First-principles data

Ba2GdInTe5 [Cmc21] | revPBE+D3 | spin magnetic moment μS on the gadolinium atom: 6.91 μ_B